Q: What does r²SCAN give for Ca$_{4}$ZnGa$_{2}$ in R-3m?
A: The formation energy relative to the convex hull is 70 meV per atom, the atomization energy per atom is 2.55 eV/atom, the density of states at the Fermi level is 0.75 per eV per atom, the γ$_{band}$ is 12.32 mJ/(mol K²) and the density ρ is 3.12 g cm⁻³.

Task: estimate the r²SCAN result for SrSc$_{2}$Mg$_{9}$ in R-3m.
Answer: formation energy relative to the convex hull 43 meV per atom, atomization energy per atom 2.11 eV/atom, density of states at the Fermi level 0.74 per eV per atom, γ$_{band}$ 20.9 mJ/(mol K²) and density ρ 2.16 g cm⁻³